* Cs2HfI4Br2 (C2/m): r²SCAN+rVV10 E_compound − E_competing phases 5 meV atom⁻¹
* ZrTl (Cmcm): r2SCAN E_compound − E_competing phases 112 meV atom⁻¹, total density of states (TDOS) at E_F 0.79 per eV per atom
* RbPbCl3 (rubidium lead trichloride) (I4mm): r²SCAN+rVV10 E_compound − E_competing phases 156 meV atom⁻¹
* HgAs2 (P-3m1): r²SCAN+D4 (remark: with spin-orbit coupling) E_compound − E_competing phases 45 meV atom⁻¹
* Rb2Te3O7 (P-1): r2SCAN E_compound − E_competing phases 36 meV atom⁻¹
* BeMn3O4 (I-42m): r²SCAN+U E_compound − E_competing phases 58 meV atom⁻¹
* CaAs2P (P-1): r2SCAN E_compound − E_competing phases 25 meV atom⁻¹, energy of cohesion 3.48 eV per atom, total density of states (TDOS) at E_F 0.01 per eV per atom
* Ti2Mo2In (I4/mmm): r2SCAN E_compound − E_competing phases 57 meV atom⁻¹, total density of states (TDOS) at E_F 0.70 per eV per atom
* Bi6IO12 (R-3): r²SCAN+rVV10 (remark: with spin-orbit coupling) E_compound − E_competing phases 52 meV atom⁻¹
* Y10TiB16O3 (P-3m1): r2SCAN E_compound − E_competing phases 24 meV atom⁻¹, energy of cohesion 6.29 eV per atom, total density of states (TDOS) at E_F 0.30 per eV per atom
* Cs4GaAlBi4 (P21/m): r2SCAN E_compound − E_competing phases 2 meV atom⁻¹
* NbSeF2 (P-1): r²SCAN+rVV10 E_compound − E_competing phases 38 meV atom⁻¹, total density of states (TDOS) at E_F 0.18 per eV per atom
* Hf2CBi (P63/mmc): r2SCAN (remark: with spin-orbit coupling) E_compound − E_competing phases 33 meV atom⁻¹
* Fe23B6 (Cmmm): r2SCAN E_compound − E_competing phases 12 meV atom⁻¹, energy of cohesion 5.12 eV per atom, total density of states (TDOS) at E_F 0.44 per eV per atom
* Sc2Os5B4 (Pbam): r2SCAN (remark: with spin-orbit coupling) E_compound − E_competing phases 35 meV atom⁻¹